Simulation summary

| formula | symmetry | theory | unit cell volume [Å³] | number of atoms in the cell |
|---|---|---|---|---|
| LiBPO4F | No. 9 | r2SCAN meta-GGA | 343.0 | 32 |